Within SCAN+rVV10, orthorhombic Na$_{2}$SnCl$_{4}$ [Cmmm, No. 65] is found to have a unit-cell volume (Z = 2) of 355.0 Å³.

Within r2SCAN meta-GGA, monoclinic ThTiGeO$_{6}$ [Cm, No. 8] is found to have a unit-cell volume (Z = 2) of 228.2 Å³.

Within MACE-MPA-0 (machine-learned potential), hexagonal Hf$_{3}$TaN$_{4}$ [P$\bar{6}$m2, No. 187] is found to have a unit-cell volume of 90.93 Å³ and a number of atoms in the cell of 8.

Within DFT (PBE), KAgO [I4/mmm] is found to have a unit-cell volume of 553.2 Å³, a number of formula units Z of 8 and a volume per atom of 23.05 Å³.

Within PBEsol+D3(BJ), InGa2Sb3 [Imm2] is found to have a unit-cell volume of 359.9 Å³ and a number of atoms in the cell of 12.

Within PBE+U, orthorhombic CuCoVO$_{4}$ [Cmcm, No. 63] is found to have a unit-cell volume of 319.2 Å³ and a number of formula units Z of 4.

Within PET-OMAD-S (machine-learned potential), MgLu3N [Pm-3m] is found to have a unit-cell volume of 101.7 Å³, a number of formula units Z of 1 and a volume per atom of 20.33 Å³.

Within MS-PBEl, Cs3Li2Cl5 [Imm2] is found to have a unit-cell volume of 640.6 Å³ and a number of formula units Z of 2.

rhombohedral Na$_{2}$BrI [R$\bar{3}$m, No. 166] was studied in r2SCAN meta-GGA, where its unit-cell volume (hexagonal axes) equals 356.9 Å³ and its number of formula units Z equals 3.

orthorhombic ScSn$_{2}$TaO$_{6}$ [Amm2, No. 38] was studied in DFT (PBEsol), where its unit-cell volume (20 atoms) equals 271.8 Å³.

Within r2SCAN+rVV10, SbAsTe2I2 [Cm] is found to have a unit-cell volume (Z = 2) of 405.5 Å³ and a volume per atom of 33.79 Å³.

Within DFT (PBE), trigonal TiSiC$_{2}$ [P3m1, No. 156] is found to have a unit-cell volume (12 atoms) of 142.0 Å³ and a volume per atom of 11.83 Å³.

Within r2SCAN meta-GGA, tetragonal Ca$_{4}$ZnO$_{5}$ [I4, No. 79] is found to have a unit-cell volume (Z = 2) of 262.7 Å³.

Within SevenNet-l3i5 (machine-learned potential), monoclinic La$_{2}$V$_{2}$O$_{9}$ [C2/m, No. 12] is found to have a unit-cell volume (26 atoms) of 355.2 Å³.

Within HSE06 hybrid DFT, cubic tantalum monoboride [Fm$\bar{3}$m, No. 225] is found to have a unit-cell volume (8 atoms) of 95.83 Å³.

Within Stillinger-Weber (force field), tetragonal ordered Cd$_{0.5}$Zn$_{0.5}$Se [P$\bar{4}$m2, No. 115] is found to have a unit-cell volume of 100.4 Å³ and a number of atoms in the cell of 4.

Within PET-OMAD-S (machine-learned potential), Ti2RuMoN2 [Imm2] is found to have a unit-cell volume of 136.8 Å³, a number of formula units Z of 2 and a volume per atom of 11.40 Å³.

Within r2SCAN+rVV10, monoclinic Ca$_{4}$Se$_{3}$Cl$_{2}$ [C2/m, No. 12] is found to have a unit-cell volume (18 atoms) of 497.2 Å³.

LuScTa2O8 [P2] was studied in SevenNet-0 (machine-learned potential), where its unit-cell volume equals 148.2 Å³ and its number of formula units Z equals 1.

Within r2SCAN+rVV10, NaTcCl4 [P-1] is found to have a unit-cell volume (12 atoms) of 280.2 Å³ and a volume per atom of 23.35 Å³.

VSiC2 [P3m1] was studied in PET-MAD-S 1.6 (machine-learned potential), where its unit-cell volume equals 87.36 Å³, its number of atoms in the cell equals 8 and its volume per atom equals 10.92 Å³.

Within HSE06+D3, Tl$_{3}$AsS$_{4}$ fangite is found to have a unit-cell volume of 845.4 Å³ and a number of atoms in the cell of 32.

Within WC, orthorhombic zirconium orthosilicate [Cmmm, No. 65] is found to have a unit-cell volume of 123.5 Å³ and a number of formula units Z of 2.

Mg3Pd4Al [I4/mmm] was studied in r2SCAN meta-GGA, where its unit-cell volume (Z = 2) equals 244.2 Å³.